Formula	Space group	Case	Method	Result
Rb$_{6}$As$_{2}$TeSe$_{3}$S$_{4}$	#11	start: r²SCAN	G0W0@r2SCAN	lowest direct QP gap from one-shot GW starting from r2SCAN 3.69 eV; r2SCAN-based G0W0 direct–fundamental gap difference 0.00 eV
SnGe2Si	I-42d	(001) surface, ending in 2 Ge over SnSi, from the bulk band edges	HSE	E$_{vac}$ − E$_{VBM}$ 4.7 eV
ScZrN$_{2}$	#166	-	r²SCAN	spread of the SC gap Δ(k) over the FS (r2SCAN, incl. any SOC correction) 36 %; London magnetic penetration depth of the defect-free crystal (r2SCAN plus any SOC correction) 37 nm; ξ$_{0}$ (clean limit, r2SCAN + any SOC correction) 186 nm; r2SCAN λ⟨ω²⟩ with spin-orbit correction where applied 1150 meV²; logarithmic average phonon frequency ω$_{log}$ in r2SCAN, including any spin-orbit correction 39.3 meV
Y$_{4}$GaSiN	#63	-	r²SCAN	nitrogen electric field gradient (V$_{zz}$) 3.97 ×10²¹ V/m²; electric field gradient asymmetry η at the nitrogen nucleus 0.00; abs(C$_{Q}$) for N 1.96 MHz; highest NQR transition frequency for N 1.47 MHz